| Formula | Symmetry | Functional | Result |
|---|---|---|---|
| Y4S3 | #12 | r2SCAN | formation energy relative to the convex hull 1 meV atom⁻¹; E_coh per atom 5.57 eV per atom; DOS at the Fermi level 0.45 per eV per atom; bare Sommerfeld coefficient 7.49 mJ/(mol K²); mass per unit volume 4.59 g cm⁻³ |
| La2Ni3Ge | #187 | r2SCAN | formation energy relative to the convex hull 30 meV atom⁻¹; E_coh per atom 4.78 eV per atom; DOS at the Fermi level 0.52 per eV per atom; bare Sommerfeld coefficient 7.26 mJ/(mol K²); mass per unit volume 7.24 g cm⁻³ |
| RhPtGaAl | #99 | r2SCAN | formation energy relative to the convex hull 104 meV atom⁻¹; E_coh per atom 5.22 eV per atom; DOS at the Fermi level 0.38 per eV per atom; bare Sommerfeld coefficient 3.60 mJ/(mol K²); mass per unit volume 11.72 g cm⁻³; SOC-corrected formation energy -0.814 eV per atom |
| cobalt tetraphosphide (CoP4) | #14 | r2SCAN | formation energy relative to the convex hull 102 meV atom⁻¹; E_coh per atom 3.96 eV per atom; DOS at the Fermi level 0.06 per eV per atom; bare Sommerfeld coefficient 0.65 mJ/(mol K²); mass per unit volume 4.20 g cm⁻³ |
| Mg3Pd2Sn | #65 | r2SCAN | formation energy relative to the convex hull 70 meV atom⁻¹; E_coh per atom 3.26 eV per atom; DOS at the Fermi level 0.24 per eV per atom; bare Sommerfeld coefficient 3.36 mJ/(mol K²); mass per unit volume 6.31 g cm⁻³; SOC-corrected formation energy -0.489 eV per atom |
| NbNi4P16 | C2/c | r2SCAN | formation energy relative to the convex hull 2 meV atom⁻¹; E_coh per atom 4.13 eV per atom; DOS at the Fermi level 0.31 per eV per atom; bare Sommerfeld coefficient 15.3 mJ/(mol K²); mass per unit volume 4.41 g cm⁻³ |
| NbPdSi | P21/m | r2SCAN | formation energy relative to the convex hull 34 meV atom⁻¹; E_coh per atom 5.75 eV per atom; DOS at the Fermi level 0.50 per eV per atom; bare Sommerfeld coefficient 3.51 mJ/(mol K²); mass per unit volume 8.32 g cm⁻³ |
| Sc2IrPtIn4 | #38 | r2SCAN | formation energy relative to the convex hull 38 meV atom⁻¹; E_coh per atom 4.48 eV per atom; DOS at the Fermi level 0.43 per eV per atom; bare Sommerfeld coefficient 8.08 mJ/(mol K²); mass per unit volume 9.46 g cm⁻³; SOC-corrected formation energy -0.662 eV per atom |
| Cs3GaTe4 | #44 | r²SCAN+rVV10 | formation energy relative to the convex hull 97 meV atom⁻¹; E_coh per atom 2.82 eV per atom; DOS at the Fermi level 0.40 per eV per atom; bare Sommerfeld coefficient 7.60 mJ/(mol K²); mass per unit volume 4.29 g cm⁻³; SOC-corrected formation energy -0.902 eV per atom |
| Sc4Rh3Cu | #123 | r2SCAN | formation energy relative to the convex hull 5 meV atom⁻¹; E_coh per atom 5.41 eV per atom; DOS at the Fermi level 0.39 per eV per atom; bare Sommerfeld coefficient 7.36 mJ/(mol K²); mass per unit volume 6.87 g cm⁻³ |
| La10Sn3As3 | P-62m | r2SCAN | formation energy relative to the convex hull 78 meV atom⁻¹; E_coh per atom 4.63 eV per atom; DOS at the Fermi level 0.77 per eV per atom; bare Sommerfeld coefficient 29.0 mJ/(mol K²); mass per unit volume 6.45 g cm⁻³; SOC-corrected formation energy -1.030 eV per atom |
| NbNi2Ru | #123 | r2SCAN | formation energy relative to the convex hull 0.0 meV atom⁻¹; E_coh per atom 5.77 eV per atom; DOS at the Fermi level 0.65 per eV per atom; bare Sommerfeld coefficient 6.08 mJ/(mol K²); mass per unit volume 10.02 g cm⁻³ |
| SrPd3P | #129 | r2SCAN | formation energy relative to the convex hull 12 meV atom⁻¹; E_coh per atom 4.34 eV per atom; DOS at the Fermi level 0.46 per eV per atom; bare Sommerfeld coefficient 5.40 mJ/(mol K²); mass per unit volume 7.83 g cm⁻³ |
| Ca8PtIn2 | #12 | r2SCAN | formation energy relative to the convex hull 47 meV atom⁻¹; E_coh per atom 2.94 eV per atom; DOS at the Fermi level 0.77 per eV per atom; bare Sommerfeld coefficient 20.0 mJ/(mol K²); mass per unit volume 3.57 g cm⁻³; SOC-corrected formation energy -0.466 eV per atom |
| V2Ir9Zn | #123 | r2SCAN | formation energy relative to the convex hull 31 meV atom⁻¹; E_coh per atom 6.62 eV per atom; DOS at the Fermi level 0.73 per eV per atom; bare Sommerfeld coefficient 20.6 mJ/(mol K²); mass per unit volume 18.87 g cm⁻³; SOC-corrected formation energy -0.377 eV per atom |
| Hf2ZnN | #63 | r2SCAN | formation energy relative to the convex hull 41 meV atom⁻¹; E_coh per atom 5.84 eV per atom; DOS at the Fermi level 0.39 per eV per atom; bare Sommerfeld coefficient 3.72 mJ/(mol K²); mass per unit volume 12.11 g cm⁻³; SOC-corrected formation energy -1.093 eV per atom |
| Sc4RhPd2 | #166 | r2SCAN | formation energy relative to the convex hull 49 meV atom⁻¹; E_coh per atom 5.05 eV per atom; DOS at the Fermi level 0.43 per eV per atom; bare Sommerfeld coefficient 7.07 mJ/(mol K²); mass per unit volume 6.05 g cm⁻³ |
| Sc2RhAl3 | #194 | r2SCAN | formation energy relative to the convex hull 0.0 meV atom⁻¹; E_coh per atom 4.86 eV per atom; DOS at the Fermi level 0.31 per eV per atom; bare Sommerfeld coefficient 4.44 mJ/(mol K²); mass per unit volume 4.42 g cm⁻³ |
| Ba4Y2Cu5PdO14 | Fmmm | r²SCAN+U | formation energy relative to the convex hull 27 meV atom⁻¹; DOS at the Fermi level 0.18 per eV per atom; bare Sommerfeld coefficient 10.9 mJ/(mol K²); mass per unit volume 6.50 g cm⁻³ |
| Zr4Ni3Pd | #25 | r2SCAN | formation energy relative to the convex hull 17 meV atom⁻¹; E_coh per atom 5.60 eV per atom; DOS at the Fermi level 0.51 per eV per atom; bare Sommerfeld coefficient 9.68 mJ/(mol K²); mass per unit volume 7.81 g cm⁻³ |
| Zr2MoCu | #123 | r2SCAN | formation energy relative to the convex hull 47 meV atom⁻¹; E_coh per atom 5.32 eV per atom; DOS at the Fermi level 0.83 per eV per atom; bare Sommerfeld coefficient 7.80 mJ/(mol K²); mass per unit volume 7.89 g cm⁻³ |
| ZrCoZnAl | #216 | r2SCAN | formation energy relative to the convex hull 109 meV atom⁻¹; E_coh per atom 4.24 eV per atom; DOS at the Fermi level 0.19 per eV per atom; bare Sommerfeld coefficient 1.76 mJ/(mol K²); mass per unit volume 6.73 g cm⁻³ |
| Ti2Mn | I4/mcm | r2SCAN | formation energy relative to the convex hull 105 meV atom⁻¹; E_coh per atom 4.18 eV per atom; DOS at the Fermi level 0.87 per eV per atom; bare Sommerfeld coefficient 6.18 mJ/(mol K²); mass per unit volume 5.12 g cm⁻³ |
| AgRhSnS3 | #63 | r2SCAN | formation energy relative to the convex hull 108 meV atom⁻¹; E_coh per atom 3.83 eV per atom; DOS at the Fermi level 0.15 per eV per atom; bare Sommerfeld coefficient 2.16 mJ/(mol K²); mass per unit volume 5.63 g cm⁻³; SOC-corrected formation energy -0.418 eV per atom |